compound & symmetry & functional & result \\
\hline
Sn3Ge5 & P3m1 & GFN1-xTB (tight binding) & unit cell volume 218.7 Å³; number of atoms in the cell 8 \\
K5AgO2Se & P4/mmm & hybrid DFT (HSE06) & unit cell volume 258.2 Å³; number of formula units Z 1 \\
C$_{3}$Ta$_{2}$Zr & I4/mmm, tetragonal & DFT (PBEsol) & unit cell volume (12 atoms) 137.7 Å³ \\
C$_{8}$H$_{14}$ClGaN$_{6}$S$_{2}$ & P-1, triclinic & r2SCAN+rVV10 & unit cell volume 665.6 Å³; number of atoms in the cell 64; volume per atom 10.40 Å³ \\
GaLiO$_{6}$Si$_{2}$ & Cc, monoclinic & DFT (r2SCAN) & unit cell volume (Z = 4) 715.6 Å³ \\
Al$_{3}$In$_{2}$Zn & P4/mmm, tetragonal & DFT (PBEsol) & unit cell volume (6 atoms) 114.9 Å³ \\
C14H14CdN2O5S2 & C2/c & r2SCAN+rVV10 & unit cell volume (Z = 4) 1579 Å³ \\
CdHg4S5 & I-4m2 & PET-OMat-S (machine-learned potential) & unit cell volume (20 atoms) 536.1 Å³; volume per atom 26.81 Å³ \\
CsO$_{6}$PuTa & Imma, orthorhombic & DFT (r2SCAN) & unit cell volume 616.3 Å³; number of atoms in the cell 36 \\
LiSbYb & F-43m, cubic & DFT (r2SCAN) & unit cell volume 349.0 Å³; number of formula units Z 4 \\
Cs$_{3}$O$_{3}$Sb & P2$_{1}$3, cubic & DFT (r2SCAN) & unit cell volume (28 atoms) 780.4 Å³ \\
AlCdGa$_{3}$O$_{8}$Zn & Cm, monoclinic & MACE-MPA-0 (machine-learned potential) & unit cell volume 309.9 Å³; number of atoms in the cell 28 \\
ErPdSb & F-43m & DFT (LDA) & unit cell volume 262.2 Å³; number of formula units Z 4 \\
NaTiSe4 & P21/c & PET-MAD-S 1.6 (machine-learned potential) & unit cell volume (Z = 8) 1183 Å³ \\
BaPbTi2O6 & Amm2 & PET-MAD-S 1.6 (machine-learned potential) & unit cell volume 255.9 Å³; number of formula units Z 2 \\
Hg$_{4}$Se$_{2}$Te$_{5}$Zn$_{3}$ & R3m, rhombohedral & Stillinger-Weber (force field) & unit cell volume (hexagonal axes, 42 atoms) 1243 Å³ \\